{"formula": "cubic Ba2RuH6", "sg": "No. 225", "xc": "PET-OMAD-S (machine-learned potential)", "lowest optical phonon at the zone centre (negative if imaginary) [cm⁻¹]": 97.88, "mean linear thermal expansion coefficient at 300 K [10⁻⁶/K]": 16.78, "mean Grüneisen parameter at 300 K": 1.361, "heat capacity at constant pressure at 300 K [J/(mol K)]": 121.05, "entropy at 298.15 K [J/(mol K)]": 152.37}